First-principles data

[r2SCAN+U+rVV10] MoNaCl6 (space group P42/m, tetragonal): unit cell volume (Z = 2) = 402.7 Å³
[r²SCAN] SnNa2O3 (space group C2/c, monoclinic): volume of the unit cell = 350.2 Å³, number of atoms in the cell = 24
[PBEsol] VTiTa2C4 (space group P2/m, monoclinic): unit-cell volume = 81.72 Å³, number of formula units Z = 1
[GAM] AlIn2N2As (space group P3m1, trigonal): volume of the unit cell (Z = 2) = 222.6 Å³
[PET-OMat-S (machine-learned potential)] La8P4S3 (space group C2/m): cell volume (Z = 2) = 843.5 Å³, volume per atom = 28.12 Å³
[HSEsol] Sr2AsCl (space group R-3m, rhombohedral): conventional cell volume (hexagonal axes) = 363.8 Å³, number of formula units Z = 3
[PBE] CsCl-type CdAu: unit cell volume = 38.83 Å³, number of atoms in the cell = 2
[HSE06] Mg2Zn2N3H6F5 (space group P1, triclinic): volume of the conventional unit cell (18 atoms) = 247.3 Å³, volume per atom = 13.74 Å³
[PET-OMat-S (machine-learned potential)] TiHfN2 (space group Pmmn, orthorhombic): unit cell volume = 85.66 Å³, number of formula units Z = 2
[r2SCAN+rVV10] AgCu3S8 (space group R-3): unit cell volume (hexagonal axes) = 602.6 Å³, number of formula units Z = 3
[r2SCAN+rVV10] N3S4Br (space group P21/m, monoclinic): unit cell volume = 361.3 Å³, number of formula units Z = 2
[PBEsol] Ga5N4As (space group R3m, rhombohedral): cell volume V (hexagonal axes) = 395.1 Å³, number of atoms in the cell = 30, volume per atom = 13.17 Å³
[LDA] CuRu (space group P4/mmm, tetragonal): unit cell volume (2 atoms) = 24.55 Å³
[r²SCAN] AgCuHgGeTe4 (space group I-4): cell volume V = 486.9 Å³, number of formula units Z = 2
[PBEsol] InSc3N4 (space group Pmmm, orthorhombic): unit cell volume = 184.9 Å³, number of formula units Z = 2, volume per atom = 11.56 Å³
[r²SCAN] AgLi5S4 (space group C2/m, monoclinic): conventional cell volume = 380.5 Å³, number of atoms in the cell = 20
[PBEsol] ScS2 (space group C2/m, monoclinic): cell volume V = 227.4 Å³, number of formula units Z = 4
[PET-OMat-S (machine-learned potential)] TaPt6Si4 (space group P-6m2): conventional cell volume = 169.4 Å³, number of atoms in the cell = 11, volume per atom = 15.40 Å³
[r²SCAN] AuNa5BrCl3 (space group Cm, monoclinic): conventional cell volume (20 atoms) = 471.9 Å³
[r²SCAN] Ga3Cu2Fe (space group P4/mmm, tetragonal): cell volume = 75.80 Å³, number of formula units Z = 1
[r2SCAN+rVV10] Ag4Bi2O5 (space group Pnna): unit-cell volume = 722.9 Å³, number of atoms in the cell = 44
[r2SCAN+D3(BJ)] Sn2SSe3 (space group P-3m1, trigonal): cell volume V = 305.1 Å³, number of formula units Z = 2
[PBE] TiSiC2 (space group P3m1): cell volume V (8 atoms) = 94.82 Å³
[r²SCAN] NiFeP (space group P-62m, hexagonal): cell volume (9 atoms) = 98.64 Å³